Within r2SCAN with spin–orbit coupling, C11H17NO6 (space group P21) is found to have a bandgap (r2SCAN, SOC included) of 5.21 eV. CsAlP2Se3S4 (space group C2) was studied in r2SCAN with spin–orbit coupling, where its bandgap (r2SCAN, SOC included) equals 2.42 eV.